[r2SCAN+rVV10] Zn₂AgKCl₆ (C2/c): density of states effective mass for electrons = 0.42 mₑ, Nc at 300 K = 6.9e+18 cm^-3, ΔE to next CB = 1.56 eV, hole effective mass = 6.8 mₑ, density-of-states mass md* for holes = 5.9 mₑ, valence-band effective DOS at 300 K = 3.6e+20 cm^-3